Computed values

| compound | symmetry | theory | interband ε2 (0.5 eV) | interband ε2 (0.75 eV) | interband ε2 (1 eV) | interband ε2 (1.25 eV) | interband ε2 (1.5 eV) | interband ε2 (2 eV) |
|---|---|---|---|---|---|---|---|---|
| Rh4Zn3Si | R-3m | r2SCAN | 29 | 16 | 16 | 17 | 17 | 16 |
| Ti6C3O2 | C2/m | r2SCAN | 80 | 62 | 46 | 31 | 20 | 15 |